{"formula": "film of rhombohedral MoS2(0001) on orthorhombic CaSc2O4(100)", "xc": "r2SCAN+rVV10", "work of separation (WoS) [J/m²]": 0.45, "shortest interatomic distance across the interface [Å]": 3.00, "potential step due to the interface dipole [eV]": 0.40}
{"formula": "BaF2(110) (fluorite type) covered by Mo(110)", "xc": "r2SCAN+rVV10", "remark": "this method failed a lab check: a work of adhesion's change between two substrates", "interfacial cleavage energy [J/m²]": 0.57, "adhesion energy W_ad (capped at twice the metal's surface energy) [J/m²]": 0.57, "angle of contact [deg]": 146}